Calculated properties

LaFe2C2 (No. 139) | r²SCAN | convex hull distance ΔE_hull 123 meV per atom | cohesive energy of the solid 5.77 eV per atom | electronic density of states at the Fermi level N(EF) 0.51 per eV per atom | unenhanced Sommerfeld coefficient γ 6.00 mJ/(mol K²) | theoretical density 7.39 g cm⁻³